1. Ru$_{2}$NbAl [No. 225]: PET-OMAD, quasi-harmonic to first order (on a structure that the potential relaxed and DFT didn't) mean linear thermal expansion at 300 K by a learned potential 6.5 10⁻⁶/K, mean linear thermal expansion from 300 to 1000 K by a learned potential 7.0 10⁻⁶/K, mean Grüneisen parameter at 300 K by a learned potential 1.70, thermal expansion along a at 300 K by a learned potential 6.5 10⁻⁶/K, thermal expansion along b at 300 K by a learned potential 6.5 10⁻⁶/K, thermal expansion along c at 300 K by a learned potential 6.5 10⁻⁶/K